Computed values

cupric oxide (space group P42/mmc, #131) by MACE-MPA-0 (machine-learned potential) -> unit-cell volume (Z = 2) 44.75 Å³
Th3Pd3Sb4 (space group I-43d, #220) by r2SCAN meta-GGA -> unit-cell volume (Z = 4) 974.0 Å³, volume per atom 24.35 Å³
VGeP (space group P4/nmm, #129) by HSE06 hybrid DFT -> unit-cell volume (Z = 2) 83.20 Å³
HfSnSe4 (space group P-1, #2) by vdW-DF-C09 -> unit-cell volume (6 atoms) 151.9 Å³
sodium sulfite (space group P-3, #147) by GGA-PBEsol -> unit-cell volume (Z = 2) 158.0 Å³
ZrSeTe (space group P21/m, #11) by rev-vdW-DF2 -> unit-cell volume 167.6 Å³, number of formula units Z 2
orthorhombic CuGeO3 (space group Pmma) by r2SCAN0 -> unit-cell volume (Z = 2) 119.6 Å³, volume per atom 11.96 Å³
strontium disilicide (space group P4332, #212) by PET-OMAD-S (machine-learned potential) -> unit-cell volume 273.3 Å³, number of formula units Z 4, volume per atom 22.78 Å³